Simulation summary

| Formula | Space group | Theory | Remark | Total moment μ_tot [μB per formula unit] |
|---|---|---|---|---|
| Sc5Zr3N8 | R-3m | r2SCAN meta-GGA | - | 0.00 |
| SrLaFeTcO6 | P21 | r2SCAN meta-GGA | - | 0.00 |
| CaEuH6Re | F-43m | r2SCAN meta-GGA | - | 6.00 |
| Al4Cd3Se12Zn4 | P1 | r2SCAN meta-GGA | - | 0.00 |
| BGeLaO5 stillwellite | P31 | r2SCAN meta-GGA | - | 0.00 |
| Ba2GeSi3 | Pnma | r2SCAN meta-GGA | - | 0.00 |
| Mn3NaO6 | C2/m | r2SCAN meta-GGA | - | 8.0 |
| YNiSn | Pnma | DFT (PBE) | - | 0.00 |
| MoSe4Te2V2 | P-6m2 | DFT-LDA | doubtful: the smearing may have much effect on the result; another spin order may be lower | 0.93 |
| Bi2FeHfO6 | P21/c | TM | other calculations of this phase find no net moment | 4.0 |
| CoCu2O6Se | P-1 | r2SCAN+U | - | 0.00 |
| Al2Fe5Os | P-4m2 | r2SCAN meta-GGA | - | 12.75 |
| Li10Zn2O7 | I-4m2 | r2SCAN meta-GGA | - | 0.00 |
| BiCo2LiO4 | P4/nmm | r2SCAN meta-GGA | - | 0.01 |
| TiRhAu2 | Pmmn | r2SCAN meta-GGA | - | 0.00 |
| Co3Ni2RuTa2 | Cmmm | HSE06 hybrid DFT | another spin order may be lower | 3.14 |
| Co2NiRh | P3m1 | HSE06 hybrid DFT | another spin order may be lower | 5.15 |
| Bi2EuPd2 | P4/nmm | r2SCAN+rVV10 | - | 0.00 |
| Co16Ge8Ti7W | Fm-3m | r2SCAN meta-GGA | - | 18.00 |
| PaTe3 | P21/m | vdW-DF3-opt2 | - | 0.00 |
| Ni16SbSn16Zr15 | I-43m | r2SCAN meta-GGA | the magnetic order is undecided | 0.73 |
| Cu4InMn | F-43m | r2SCAN+rVV10 | - | 4.22 |
| maricite NaNiO4P | - | r2SCAN+U | - | 0.00 |
| Na2PdTe2 | Immm | r2SCAN meta-GGA | - | 0.00 |
| Ca3Ge4Nd2 | P21/c | r2SCAN meta-GGA | 4f moments left out | 0.00 |
| CrF3 | R-3c | HSE06 hybrid DFT | - | 0.00 |
| InP | - | r2SCAN+rVV10 | - | 0.00 |
| AlO6PtTe | P42nm | r2SCAN meta-GGA | - | 0.00 |
| Hf2ZnB2 | Cmmm | r2SCAN meta-GGA | - | 0.00 |
| IrTe3 | Im-3 | r2SCAN+rVV10 | - | 0.00 |
| Ba2BiO6Y | R-3 | r2SCAN meta-GGA | - | 0.00 |
| Ag2Mg2SiO5 | Ibam | r2SCAN meta-GGA | - | 0.00 |